Calculated properties

Compound  Symmetry  Functional  Formation energy [eV/atom]
CuScGaO4  R3m  r2SCAN+U  -2.32
Lu2NbO8P  P-42m, #111  PBEsol  -3.04